Simulation summary

GaTa₂B (space group Cm) by r2SCAN+D3(BJ) -> cell volume V (Z = 2) 117.4 Å³
Bi₂Se₂IBr (space group Pmn2₁) by r2SCAN meta-GGA -> cell volume V 400.4 Å³, number of formula units Z 2, volume per atom 33.37 Å³
CuPtBaSb₂ (space group P4/nmm) by r2SCAN meta-GGA -> cell volume V (Z = 2) 241.1 Å³
CoTaTe₂ (space group P2₁/c) by r2SCAN+D3(BJ) -> cell volume V 357.1 Å³, number of formula units Z 4
ordered Ta₃W₀.₅Mo₀.₅ (space group Fmmm) by MACE-MPA-0 (machine-learned potential) -> cell volume V (32 atoms) 565.5 Å³
ScTaO₄ (scandium tantalate) (space group C2/m) by SevenNet-0 (machine-learned potential) -> cell volume V 336.9 Å³, number of atoms in the cell 24
MnCuO₂F₂ (space group Cmmm) by r2SCAN+U+rVV10 -> cell volume V 133.6 Å³, number of atoms in the cell 12
Ag₂Na₅F₈ (space group Immm) by r2SCAN meta-GGA -> cell volume V 403.2 Å³, number of atoms in the cell 30, volume per atom 13.44 Å³
Zn₄Mg₂S₄TeSe (space group Cm) by r2SCAN meta-GGA -> cell volume V 542.0 Å³, number of formula units Z 2
SnRb₂Cl₂I₄ (space group C2/m) by DFT (PBEsol) -> cell volume V (Z = 2) 675.9 Å³
Fe₄LaCaGe₄ (space group P4/mmm) by r2SCAN meta-GGA -> cell volume V 178.0 Å³, number of atoms in the cell 10
MoTi₃S₈ (space group P6̄m2) by GFN1-xTB (tight binding) (remark: doubtful: it relaxed to a cell whose proportions differ from the given one's by over 8%) -> cell volume V 208.1 Å³, number of atoms in the cell 12
SiH3I (space group Pmn21) by r2SCAN+D3(BJ) -> cell volume V (10 atoms) 198.3 Å³, volume per atom 19.83 Å³
YSn2N3 (space group P-3m1) by r2SCAN meta-GGA -> cell volume V 86.47 Å³, number of formula units Z 1
Ga₃Nb₄Zr₂C₃ (space group C2/c) by r2SCAN meta-GGA -> cell volume V 725.8 Å³, number of atoms in the cell 48, volume per atom 15.12 Å³
AuSn2 (space group Pnnm) by r2SCAN meta-GGA -> cell volume V (Z = 2) 151.8 Å³
rock-salt cadmium sulfide by DFT-LDA -> cell volume V (Z = 4) 156.0 Å³
NiCaSi₂ (space group Cmmm) by PET-OMat-S (machine-learned potential) -> cell volume V (Z = 4) 270.5 Å³
ZnCdMg₂Te₂Se₂ (space group Pmm2) by r2SCAN+D3(BJ)-ATM -> cell volume V (8 atoms) 230.6 Å³
CSiO₄ (space group P2₁) by DFT (PBEsol) -> cell volume V (12 atoms) 118.7 Å³
CuNi₂Mg₃ (space group Cmmm) by HSE06 hybrid DFT -> cell volume V (12 atoms) 173.0 Å³
Zn₆BeS₇ (space group R3m) by PET-OMat-S (machine-learned potential) -> cell volume V (hexagonal axes, Z = 3) 814.2 Å³, volume per atom 19.39 Å³
FeMnB (space group C2/m) by r2SCAN meta-GGA -> cell volume V (Z = 4) 113.2 Å³
δ′-niobium nitride by BLYP -> cell volume V (4 atoms) 44.80 Å³
ZrNiAs (space group Cmcm) by SCAN+rVV10 -> cell volume V (Z = 4) 199.2 Å³
WZnN₂ (space group R3m) by HSE06 hybrid DFT -> cell volume V (hexagonal axes, Z = 6) 251.0 Å³
SnMnZn₂Cu₂O₆ (space group Pm) by r2SCAN+U -> cell volume V (Z = 1) 150.8 Å³, volume per atom 12.57 Å³
rock-salt GeS (space group Fm-3m) by rev-vdW-DF2 -> cell volume V 158.4 Å³, number of atoms in the cell 8
PdAu3 (space group Pmmn) by r2SCAN meta-GGA -> cell volume V (8 atoms) 134.9 Å³, volume per atom 16.86 Å³
Ti4Ni2O (space group Fd-3m) by revTPSS -> cell volume V 1411 Å³, number of atoms in the cell 112
Sn₂GeTeSe₃ (space group Cm) by DFT-LDA -> cell volume V (Z = 2) 360.1 Å³, volume per atom 25.72 Å³
willemite-II silicon nitride (space group I4̄3d) by CHGNet 0.3.0 (machine-learned potential) -> cell volume V 273.0 Å³, number of atoms in the cell 28, volume per atom 9.751 Å³